compound, space group, system, theory, remark, result
CuHgZnBr5, C222, -, r2SCAN+rVV10, -, mass density 5.36 g/cm³; E_coh per atom 2.39 eV per atom
Sc₀.₂₅Cr₀.₇₅N, "Fm3̄m, No. 225", random solid solution, r2SCAN meta-GGA, -, ΔEf -1.2 eV per atom
BaPtBiO6, P312, -, r2SCAN meta-GGA, -, ΔEf -1.3 eV per atom
tetragonal Sc₂Ir₅ZnB₂, "P4/mbm, No. 127", -, r2SCAN meta-GGA, -, unsigned quadrupole coupling constant (QCC) of Zn 5.79 MHz; highest zero-field quadrupole resonance frequency of the Zn nuclei 1.74 MHz; EFG Vzz (B) 0.34 ×10²¹ V/m²; unsigned quadrupole coupling constant (QCC) of B 0.336 MHz; highest zero-field quadrupole resonance frequency of the B nuclei 0.168 MHz
monoclinic C₁₄H₈Cu₂N₆O, "C2/c, No. 15", -, r2SCAN+rVV10, -, energy above the hull (EAH) 292 meV/atom; E_coh per atom 5.30 eV per atom; mass density 2.04 g/cm³
tetragonal Sr₂InTaO₆, "I4/m, No. 87", self-trapped electron polaron, r2SCAN meta-GGA, "The perfect crystal gains by a distortion that a defect or a carrier set off in another calculation, so it is probably unstable at 0 K, and these numbers are for the undistorted form", polaron binding energy 0.48 eV; trap level below the conduction band edge 1.49 eV; lattice distortion energy 1.01 eV
orthorhombic In₃Al₂As₂Bi₃, "Imm2, No. 44", -, r2SCAN meta-GGA, "metallic, and in good metals electrons carry most of the heat; the lattice part leaves out scattering by electrons, so may be too high", minimum optical phonon frequency ω_min at the Γ point (imaginary modes negative) 26.37 cm-1; direction-averaged lattice contribution to the thermal conductivity at 300 K 5.306 W/m·K; direction-averaged lattice contribution to the thermal conductivity at 300 K with every element isotopically pure 5.308 W/m·K
monoclinic Na₂MgCdF₆, "P2₁/c, No. 14", -, r2SCAN meta-GGA, -, electron DOS effective mass 0.58 m₀; effective density of states in the conduction band at 300 K 1.1e+19 per cm³; energy separation between the two lowest conduction bands 1.77 eV; effective mass (holes) 16 m₀; DOS effective mass m*_DOS (holes) 19 m₀; effective density of states in the valence band at 300 K 2.1e+21 per cm³
cubic Y₃ScO₆, "Ia3̄, No. 206", CB electrons, HSE06 with spin–orbit coupling, -, maximum S²σ/τ at 300 K 3.2 ×10¹⁰ W/(m K² s); maximum S²σ/τ at 600 K 8.4 ×10¹⁰ W/(m K² s); maximum S²σ/τ at 900 K 14 ×10¹⁰ W/(m K² s)
orthorhombic Cu₇PtAu, "Imm2, No. 44", "(100) biaxial strain, ε = +0.8%", EAM (force field), -, average volume per atom 13 A^3/atom
tetragonal Ca₄MgPd₅, "P4/mmm, No. 123", -, r2SCAN meta-GGA, -, plasma energy ħω_p 4.84 eV; RMS Fermi velocity 7.29 ×10⁵ m/s; ρ0 × λ 16.5 ×10⁻¹⁶ Ω m²; smallest principal plasma frequency 4.62 eV; highest plasma frequency ωp in any direction 4.95 eV; product of resistivity and electron mean free path along the most favourable axis 15.0 ×10⁻¹⁶ Ω m²
rhombohedral AcMgPbI, "R3̄m, No. 166", -, r2SCAN shifted to the HSE06 gap with spin–orbit coupling, -, computed absorption onset energy minus bandgap 0.56 eV; direct absorption edge (α = 10 μm⁻¹) 1.44 eV; absorption coefficient at 589 nm from direct transitions 32 per μm; ideal solar cell efficiency for a 0.5 μm thick absorber with direct absorption only 13.3 %
tetragonal Cr₂FeGaN, "P4/mmm, No. 123", "neutral antisite chromium on the iron sublattice (CrFe), 30-atom supercell, elemental reference states", DFT (PBEsol), -, formation energy 0.1 eV
rhombohedral magnesium nitride, "R3̄c, No. 167", +1% uniaxial deformation along [0001], r2SCAN meta-GGA, -, minimum optical phonon frequency ω_min at the Γ point (imaginary modes negative) 230.6 cm-1; direction-averaged lattice contribution to the thermal conductivity at 300 K 16.65 W/m·K; basal-plane (⊥ c) lattice thermal conductivity at T = 300 K 16.16 W/m·K; c-axis κ_lat at 300 K 17.63 W/m·K; direction-averaged lattice contribution to the thermal conductivity at 300 K with every element isotopically pure 17.45 W/m·K
cubic strontium nitride hydride, "Fd3̄m, No. 227", -, r2SCAN meta-GGA, -, energy above the hull (EAH) 0.0 meV/atom; E_coh per atom 3.44 eV per atom; mass density 4.02 g/cm³
cubic IrPdIn₂, "Fm3̄m, No. 225", -, r2SCAN meta-GGA, -, absorptive part of the interband relative permittivity at 3 eV 9.8; absorptive part of the interband relative permittivity at 5 eV 8.7